First-principles data

Within OFR2, Al11 As4 Sb8 Si1 [Cm] is found to have a calculated HOMO-LUMO gap of 0.000 eV.

Within HSE06, a phosphorus dopant on an oxygen site in Cd1 Na2 O4 Ti1 [I4̄] (1-in-16 replacement) is found to have a calculated HOMO-LUMO gap of 1.632 eV, a net spin magnetic moment per cell of 1 μB and a maximum local spin moment of 0.487 μB.

Within vdW-DF2, an arsenic dopant on a tellurium site in Cs2 Pd1 Se1 Te1 [Cm] (1-in-7 replacement) is found to have a calculated HOMO-LUMO gap of 0.220 eV.

Within rMS-RPBEl, Hg7Se2Te5 [Cm] is found to have a calculated HOMO-LUMO gap of 0.000 eV.

A phosphorus dopant on a sulfur site (site 2 of 3) in Cd3 Hg1 S3 Te1 [Pmm2] (1-in-12 replacement) was studied in HSE06, where its calculated HOMO-LUMO gap equals 0.000 eV.

Neutral antisite arsenic on the indium sublattice (site 3 of 3) in As2 Ga3 In3 Sb4 [P3m1] (36-atom supercell) was studied in LDA, where its calculated HOMO-LUMO gap equals 0.000 eV.

Within optPBE-vdW, a neutral H interstitial in Ba2Sr7 [P-31m] (27-atom cell) is found to have a calculated HOMO-LUMO gap of 0.000 eV.

Within mBEEF, a bismuth dopant on a selenium site (site 1 of 3) in Hf3 S7 Se3 Sn2 [P3m1] (1-in-9 replacement) is found to have a calculated HOMO-LUMO gap of 0.000 eV.

Within HSE06, As substituting for Ge (site 3 of 5) in SnGe5Si8 [Imm2] (1 in 10) is found to have a calculated HOMO-LUMO gap of 0.000 eV.

Within DSH+SOC, a lead dopant on a germanium site (site 2 of 2) in Ag4 Cd1 Ge2 S7 [Cc] (1-in-4 replacement) is found to have a calculated HOMO-LUMO gap of 1.622 eV.

Within N12, Ag1 Al1 Se4 Sn1 [Imma] is found to have a calculated HOMO-LUMO gap of 0.077 eV.

An indium dopant on an arsenic site in As2 Ge1 Te4 [R3̄m] (1-in-8 replacement) was studied in rev-vdW-DF2, where its calculated HOMO-LUMO gap equals 0.145 eV.